crystal	symmetry	functional	result
wurtzite BeTe	P6$_3$mc	r2SCAN meta-GGA	K/G 1.39; longitudinal speed of sound 4.80 km/s; transverse wave speed c$_T$ 2.91 km/s; Debye sound velocity v$_D$ 3.22 km/s; θ$_{Debye}$ 339 K; κ$_{ph}$,min 0.74 W m⁻¹ K⁻¹
Mo5As2P4	P-6m2	r2SCAN meta-GGA	total magnetic moment per atom 0.00 μ_B/atom
film of CuPd(110) on ScPO$_4$(100)	-	r²SCAN+rVV10	interfacial distance 2.01 Å
Cd$_4$MgS$_5$	R3m	DFT (PBEsol)	formation energy per atom -0.80 eV per atom